First-principles data

r2SCAN gives GdHO [#62] a unit cell volume of 157.8 Å³ and a number of atoms in the cell of 12. PBE gives Ag3Cd3Sn2 [#25] a volume of the unit cell (Z = 1) of 176.1 Å³ and a volume per atom of 22.02 Å³. r2SCAN predicts that AlInPSb [#25] has a unit-cell volume of 109.0 Å³ and a number of atoms in the cell of 4. r2SCAN+rVV10 gives BaAuC8 [C2/m] a cell volume (Z = 2) of 255.0 Å³. RPBE+D4 gives zinc-blende GaSb [#216] a cell volume V (Z = 4) of 224.3 Å³. r2SCAN gives Bi2CsCu12Ni4Si14Tb7 [#123] a unit-cell volume of 682.8 Å³ and a number of atoms in the cell of 40. r2SCAN+rVV10 gives AgI6Rb2Sb [#148] a volume of the conventional unit cell (hexagonal axes, Z = 3) of 1222 Å³. LDA gives Fe4TaZn [#216] a unit-cell volume (24 atoms) of 279.4 Å³. r2SCAN+rVV10 gives CsIrS2 [#166] a volume of the unit cell (hexagonal axes) of 264.2 Å³ and a number of atoms in the cell of 12. PBEsol gives MnFePdNi5 [Immm] a cell volume of 181.7 Å³ and a number of formula units Z of 2. PBEsol predicts that Co3Ni3Sn2 [#25] has a volume of the conventional unit cell (8 atoms) of 99.34 Å³. GFN1-xTB (tight binding) gives AsB2N [#115] a cell volume V of 38.25 Å³ and a number of formula units Z of 1.